Computed values

LaTaVGe2 (I-4m2, #119)
functional: r2SCAN meta-GGA
mean Bader charge on lanthanum atoms: 1.48 e
mean Bader charge on tantalum atoms: 0.55 e
mean Bader charge on vanadium atoms: 0.67 e
mean Bader charge on germanium atoms: -1.35 e

CuAg4 (C2/m, #12)
functional: r2SCAN meta-GGA
mean Bader charge on copper atoms: 0.08 e
mean Bader charge on silver atoms: -0.02 e

Na2USiO6 (P42/m, #84)
functional: r2SCAN meta-GGA
mean Bader charge on sodium atoms: 0.90 e
mean Bader charge on uranium atoms: 3.07 e
mean Bader charge on silicon atoms: 3.30 e
mean Bader charge on oxygen atoms: -1.36 e

NiMoO4·H2O (C2/c)
functional: r2SCAN+U
mean Bader charge on nickel atoms: 1.42 e
mean Bader charge on molybdenum atoms: 2.77 e
mean Bader charge on oxygen atoms: -1.10 e
mean Bader charge on hydrogen atoms: 0.64 e

LiIr5Be6 (Immm, #71)
functional: r2SCAN meta-GGA
mean Bader charge on lithium atoms: 0.84 e
mean Bader charge on iridium atoms: -2.08 e
mean Bader charge on beryllium atoms: 1.59 e

CaAl4S7 (Pmn21, #31)
functional: r2SCAN meta-GGA
mean Bader charge on calcium atoms: 1.60 e
mean Bader charge on aluminum atoms: 2.35 e
mean Bader charge on sulfur atoms: -1.57 e

V2CAs (P63/mmc)
functional: r2SCAN meta-GGA
mean Bader charge on vanadium atoms: 1.35 e
mean Bader charge on carbon atoms: -1.77 e
mean Bader charge on arsenic atoms: -0.94 e

BaLaAu2Sb2 (P63/mmc, #194)
functional: r2SCAN+rVV10
mean Bader charge on barium atoms: 1.32 e
mean Bader charge on lanthanum atoms: 1.67 e
mean Bader charge on gold atoms: -0.96 e
mean Bader charge on antimony atoms: -0.54 e

CoNi6Zn (P4/mmm, #123)
functional: r2SCAN meta-GGA
mean Bader charge on cobalt atoms: 0.24 e
mean Bader charge on nickel atoms: -0.09 e
mean Bader charge on zinc atoms: 0.30 e

AuCu3-type NpGa3
functional: r2SCAN meta-GGA
mean Bader charge on neptunium atoms: 1.09 e
mean Bader charge on gallium atoms: -0.36 e

MnPd3Cu (C2/c, #15)
functional: r2SCAN meta-GGA
mean Bader charge on manganese atoms: 0.94 e
mean Bader charge on palladium atoms: -0.37 e
mean Bader charge on copper atoms: 0.16 e

AlPoAt (P21/c, #14)
functional: r2SCAN+rVV10
mean Bader charge on aluminum atoms: 1.82 e
mean Bader charge on polonium atoms: -1.15 e
mean Bader charge on astatine atoms: -0.68 e

Ti4Nb4Pt (Fmmm, #69)
functional: r2SCAN meta-GGA
mean Bader charge on titanium atoms: 0.89 e
mean Bader charge on niobium atoms: -0.27 e
mean Bader charge on platinum atoms: -2.45 e

LiSbF4 (P213, #198)
functional: r2SCAN meta-GGA
mean Bader charge on lithium atoms: 0.91 e
mean Bader charge on antimony atoms: 2.25 e
mean Bader charge on fluorine atoms: -0.79 e

TlSr2FeO5 (Cmc21)
functional: r2SCAN+U
mean Bader charge on thallium atoms: 1.49 e
mean Bader charge on strontium atoms: 1.60 e
mean Bader charge on iron atoms: 1.75 e
mean Bader charge on oxygen atoms: -1.29 e

ordered LaPd2Ge0.5Si1.5 (P-4m2, #115)
functional: r2SCAN meta-GGA
mean Bader charge on lanthanum atoms: 1.60 e
mean Bader charge on palladium atoms: -0.90 e
mean Bader charge on germanium atoms: -0.01 e
mean Bader charge on silicon atoms: 0.14 e

KPuO3 (Pm-3m)
functional: r2SCAN+U
mean Bader charge on potassium atoms: 0.85 e
mean Bader charge on plutonium atoms: 2.64 e
mean Bader charge on oxygen atoms: -1.16 e

Mg17RhZn11 (Cm, #8)
functional: r2SCAN meta-GGA
mean Bader charge on magnesium atoms: 1.42 e
mean Bader charge on rhodium atoms: -3.65 e
mean Bader charge on zinc atoms: -1.86 e

Cu8As2P (Immm, #71)
functional: r2SCAN meta-GGA
mean Bader charge on copper atoms: 0.20 e
mean Bader charge on arsenic atoms: -0.47 e
mean Bader charge on phosphorus atoms: -0.65 e

EuGa4 (I4/mmm, #139)
functional: r2SCAN meta-GGA
mean Bader charge on europium atoms: 1.31 e
mean Bader charge on gallium atoms: -0.33 e

SrNb(PO4)2 (C2/m, #12)
functional: r2SCAN meta-GGA
mean Bader charge on strontium atoms: 1.73 e
mean Bader charge on niobium atoms: 2.62 e
mean Bader charge on phosphorus atoms: 3.88 e
mean Bader charge on oxygen atoms: -1.51 e

KTi5Se8 (C2/m)
functional: r2SCAN meta-GGA
mean Bader charge on potassium atoms: 0.84 e
mean Bader charge on titanium atoms: 1.59 e
mean Bader charge on selenium atoms: -1.10 e

NbCrGa (Amm2)
functional: r2SCAN meta-GGA
mean Bader charge on niobium atoms: 0.64 e
mean Bader charge on chromium atoms: -0.02 e
mean Bader charge on gallium atoms: -0.61 e

SrFe2PN (Cmcm)
functional: r2SCAN meta-GGA
mean Bader charge on strontium atoms: 1.41 e
mean Bader charge on iron atoms: 0.68 e
mean Bader charge on phosphorus atoms: -1.24 e
mean Bader charge on nitrogen atoms: -1.52 e

Ba8Bi4O3 (I4/mmm)
functional: r2SCAN+rVV10
mean Bader charge on barium atoms: 1.33 e
mean Bader charge on bismuth atoms: -1.56 e
mean Bader charge on oxygen atoms: -1.46 e

Hf2NbGe (P4/mmm, #123)
functional: r2SCAN meta-GGA
mean Bader charge on hafnium atoms: 0.93 e
mean Bader charge on niobium atoms: -0.41 e
mean Bader charge on germanium atoms: -1.44 e

Pd3Cd2In (Cmmm, #65)
functional: r2SCAN meta-GGA
mean Bader charge on palladium atoms: -0.49 e
mean Bader charge on cadmium atoms: 0.41 e
mean Bader charge on indium atoms: 0.65 e

Ca3Au7Sn4 (Imm2, #44)
functional: r2SCAN meta-GGA
mean Bader charge on calcium atoms: 1.45 e
mean Bader charge on gold atoms: -0.71 e
mean Bader charge on tin atoms: 0.15 e

Ba3PtGa3 (C2/m, #12)
functional: r2SCAN meta-GGA
mean Bader charge on barium atoms: 1.13 e
mean Bader charge on platinum atoms: -1.48 e
mean Bader charge on gallium atoms: -0.64 e

ScSe (P63/mmc, #194)
functional: r2SCAN meta-GGA
mean Bader charge on scandium atoms: 1.56 e
mean Bader charge on selenium atoms: -1.56 e

C7H7ClN2 (Cc)
functional: r2SCAN+rVV10
mean Bader charge on carbon atoms: 0.19 e
mean Bader charge on hydrogen atoms: 0.27 e
mean Bader charge on nitrogen atoms: -1.24 e
mean Bader charge on chlorine atoms: -0.74 e

YNi3Si (P4mm, #99)
functional: r2SCAN meta-GGA
mean Bader charge on yttrium atoms: 1.75 e
mean Bader charge on nickel atoms: -0.60 e
mean Bader charge on silicon atoms: 0.05 e